{"compound": "Sr₂Pt₃GaSn₄", "space_group": "P4̄m2", "method": "r2SCAN meta-GGA", "DOS(E_F) (with SOC) [per eV per atom]": 0.39}
{"compound": "Y₂ScPt₇P₃", "space_group": "I4̄m2", "method": "r2SCAN meta-GGA", "DOS(E_F) (with SOC) [per eV per atom]": 0.36, "cohesive energy with SOC [eV/atom]": 5.70}
{"compound": "Y₃Ru₂Sn₇", "space_group": "Cmmm", "method": "r2SCAN meta-GGA", "DOS(E_F) (with SOC) [per eV per atom]": 0.55}
{"compound": "Mg₆IrZn", "space_group": "I4/mmm", "method": "r2SCAN meta-GGA", "DOS(E_F) (with SOC) [per eV per atom]": 0.28, "cohesive energy with SOC [eV/atom]": 2.42}
{"compound": "Hf3FeZn", "space_group": "Fmmm", "method": "r2SCAN meta-GGA", "DOS(E_F) (with SOC) [per eV per atom]": 0.93, "cohesive energy with SOC [eV/atom]": 4.89}
{"compound": "CrTa₃Se₆", "space_group": "P6₃22", "method": "r2SCAN meta-GGA", "DOS(E_F) (with SOC) [per eV per atom]": 0.29}
{"compound": "Ta₃Nb₄W₂", "space_group": "C2/m", "method": "r2SCAN meta-GGA", "DOS(E_F) (with SOC) [per eV per atom]": 1.06, "cohesive energy with SOC [eV/atom]": 7.04}
{"compound": "Pt2CrS6", "space_group": "C2/m", "method": "r²SCAN+rVV10", "DOS(E_F) (with SOC) [per eV per atom]": 0.36, "cohesive energy with SOC [eV/atom]": 4.21}
{"compound": "La₂GeTe", "space_group": "Pmmn", "method": "r²SCAN+rVV10", "DOS(E_F) (with SOC) [per eV per atom]": 0.09}
{"compound": "Ti₃Pt₂Si₃", "space_group": "Cmcm", "method": "r2SCAN meta-GGA", "DOS(E_F) (with SOC) [per eV per atom]": 0.56, "cohesive energy with SOC [eV/atom]": 5.70}
{"compound": "Ba₂Pt₈Ge", "space_group": "Amm2", "method": "r2SCAN meta-GGA", "DOS(E_F) (with SOC) [per eV per atom]": 0.48}
{"compound": "YPt8Sb2", "space_group": "C2/m", "method": "r2SCAN meta-GGA", "DOS(E_F) (with SOC) [per eV per atom]": 0.47}